Task: estimate the PET-MAD-S 1.6 (machine-learned potential) result for rhombohedral Cd$_7$Se$_3$Te$_4$ (space group No. 160).
Answer: unit cell volume (hexagonal axes, Z = 3) 1362 Å³

Task: estimate the r²SCAN result for orthorhombic Ag$_8$Hg$_3$FeGe$_4$O$_{16}$ (space group No. 44).
Answer: unit cell volume (64 atoms) 949.1 Å³

Task: estimate the PET-OMAD-S (machine-learned potential) result for AlB2-type YB$_2$.
Answer: unit cell volume (3 atoms) 35.49 Å³

Task: estimate the GGA-PBEsol result for tetragonal Ag$_3$BiS$_4$ (space group No. 121).
Answer: unit cell volume 383.7 Å³ and number of atoms in the cell 16